First-principles data

crystal; theory; volume of the conventional unit cell (28 atoms) [Å³]
monticellite (CaMgSiO4); r2SCAN+D4; 337.1